Simulation summary

PET-OMat-S (machine-learned potential) run on NbWGe2Si2 [Amm2, no. 38] finished: unit cell volume (Z = 2) = 181.1 Å³